We ran r2SCAN on ordered ScGa0.5Al1.5 [Fmmm, #69] and found that its cell volume V is 862.1 Å³ and its number of atoms in the cell is 48.
When Zn2GeSiN4 [I-42m, #121] is calculated with r2SCAN, the cell volume V is 171.4 Å³ and the number of formula units Z is 2.